First-principles data

When CePt3B (P4mm) is calculated with r2SCAN meta-GGA, the shear modulus is 65 GPa and the Young's modulus is 175 GPa.
When monoclinic CaPdScO$_{4}$ (No. 15) is calculated with r2SCAN meta-GGA, the shear modulus is 53.2 GPa, the Young's modulus is 140 GPa, the Poisson ratio is 0.31, the density is 4.80 g/cm³, the hydrostatic bulk modulus is 113 GPa and the universal anisotropy index is 0.90.
When monoclinic Sr$_{3}$PdGa$_{10}$O$_{20}$ (No. 12) is calculated with r2SCAN meta-GGA, the shear modulus is 51.1 GPa, the Young's modulus is 133 GPa, the Poisson ratio is 0.30, the density is 5.24 g/cm³, the hydrostatic bulk modulus is 106 GPa and the universal anisotropy index is 0.43.
We ran r²SCAN+rVV10 on trigonal Tl$_{2}$Ni$_{3}$IrTe$_{6}$ (No. 164) and found that its shear modulus is 26 GPa and its Young's modulus is 65 GPa.